Computed values

We ran GGA-PBEsol on Y2Pt2In in P4/mbm, #127 and found that its smallest principal value of the phonon-limited resistivity tensor at 300 K with spin-orbit coupling (SOC) is 37.88 μΩ cm, its resistivity anisotropy ρ_max/ρ_min with SOC is 1.44, its electrical resistivity due to phonon scattering at 77 K in the Ziman approximation, with spin-orbit interaction is 9.83 μΩ cm, its temperature coefficient of the phonon-limited resistivity at 300 K with spin-orbit coupling is 0.345 % per K, its Drude scattering time τ at 300 K (with SOC) is 7.1 fs and its PBEsol plasma energy including spin-orbit coupling is 3.80 eV.